{"formula": "BP", "sg": "P63/mmc", "xc": "LDA", "unit cell volume [Å³]": 61.71, "number of atoms in the cell": 4}
{"formula": "AgSn4Se5", "sg": "I4/m", "xc": "r2SCAN+rVV10", "unit cell volume [Å³]": 502.8, "number of formula units Z": 2}
{"formula": "orthorhombic Cd2MgTe3", "sg": "No. 36", "xc": "PBEsol", "unit cell volume (24 atoms) [Å³]": 813.8, "volume per atom [Å³]": 33.91}
{"formula": "orthorhombic AlNi2", "sg": "No. 62", "xc": "mBEEF", "unit cell volume [Å³]": 133.1, "number of formula units Z": 4}
{"formula": "rhombohedral Ag2I3", "sg": "No. 167", "xc": "r²SCAN", "unit cell volume (hexagonal axes) [Å³]": 968.2, "number of formula units Z": 6, "volume per atom [Å³]": 32.27}
{"formula": "CaScLi2Ga2", "sg": "P-3m1", "xc": "BEEF-vdW", "unit cell volume [Å³]": 126.2, "number of formula units Z": 1}
{"formula": "hexagonal MoWSe4", "sg": "No. 187", "xc": "LDA", "unit cell volume [Å³]": 116.4, "number of formula units Z": 1}
{"formula": "tetragonal VK2CsS4", "sg": "No. 81", "xc": "r2SCAN+rVV10", "unit cell volume [Å³]": 483.8, "number of atoms in the cell": 16}
{"formula": "orthorhombic Hf2CaO5", "sg": "No. 63", "xc": "LDA", "unit cell volume [Å³]": 445.2, "number of formula units Z": 4, "volume per atom [Å³]": 13.91}
{"formula": "monoclinic PdSrP", "sg": "No. 14", "xc": "r²SCAN", "unit cell volume [Å³]": 279.6, "number of formula units Z": 4, "volume per atom [Å³]": 23.30}
{"formula": "CsYTl2I6", "sg": "R3", "xc": "r2SCAN+SOC", "unit cell volume (hexagonal axes, 30 atoms) [Å³]": 1509}
{"formula": "In2GaN3", "sg": "P3m1", "xc": "PET-MAD-S 1.6 (machine-learned potential)", "unit cell volume (12 atoms) [Å³]": 169.9}
{"formula": "monoclinic As4O2Se3S", "sg": "No. 8", "xc": "rev-vdW-DF2", "unit cell volume (Z = 2) [Å³]": 408.1, "volume per atom [Å³]": 20.40}
{"formula": "ScBeSi", "sg": "P63/mmc", "xc": "r2SCAN+rVV10", "unit cell volume [Å³]": 89.82, "number of formula units Z": 2, "volume per atom [Å³]": 14.97}
{"formula": "monoclinic In2P3N7", "sg": "No. 15", "xc": "r²SCAN", "unit cell volume [Å³]": 536.2, "number of atoms in the cell": 48, "volume per atom [Å³]": 11.17}
{"formula": "orthorhombic Pd3PtMg2", "sg": "No. 65", "xc": "r2SCAN+SOC", "unit cell volume (Z = 2) [Å³]": 185.0, "volume per atom [Å³]": 15.41}